Calculated properties

## Na2MnGeF6 (space group R3, No. 146)
r2SCAN+U results
Mn-site Vzz: 0.03 ×10²¹ V/m²
Mn quadrupolar asymmetry parameter ηQ: 0.00
modulus of the manganese nuclear quadrupole coupling e²Qq/h: 0.238 MHz
Mn NQR frequency ν_NQR (highest line): 0.071 MHz
Ge-site Vzz: -1.40 ×10²¹ V/m²
Ge quadrupolar asymmetry parameter ηQ: 0.00

## C10H16N2O3S4 (space group C2/c, No. 15)
HSE results
theoretical energy gap: 3.79 eV

## IrCuAl2 (space group P-6m2), on the lattice of NiCuAl2
r2SCAN+rVV10 results
out-of-plane (c-axis) ρλ product: 6.719 10⁻¹⁶ Ω m²

## Hf4CN (space group Imma, No. 74)
r²SCAN results
C-site Vzz: -0.76 ×10²¹ V/m²
C quadrupolar asymmetry parameter ηQ: 0.02
N-site Vzz: -0.91 ×10²¹ V/m²
N quadrupolar asymmetry parameter ηQ: 0.03
modulus of the nitrogen nuclear quadrupole coupling e²Qq/h: 0.448 MHz
N NQR frequency ν_NQR (highest line): 0.339 MHz

## Y3Si5 on Si(110), with segregated W
r2SCAN with HSE06 band edges results
remark: this method failed its lab check
electron barrier height: 0.73 eV
hole barrier height: 0.39 eV

## TiVSn2O8 (space group Immm, No. 71)
r2SCAN+D3(BJ)-ATM results
remark: doubtful: the cell and its end members may not have kept one structure
mixing energy relative to VSnO4 and TiSnO4 in the Cmmm structure: 6.315 meV atom⁻¹

## GeSi5 (0 1 0) surface (space group Pmn21, No. 31), 11.6 Å film, hydrogen-capped
HSEsol results
surface EA: 3.55 eV

## I-42m copper cadmium tin sulfide (001) on P21/c lanthanum disilicate (001)
r2SCAN+rVV10 results
work of separation: 0.583 J/m2
shortest interatomic distance across the interface: 2.00 Å
interface dipole barrier: 0.451 eV